Calculations on SnGeO4 (I41/amd) with PBEsol yield a volume of the conventional unit cell of 276.3 Å³ and a number of formula units Z of 4.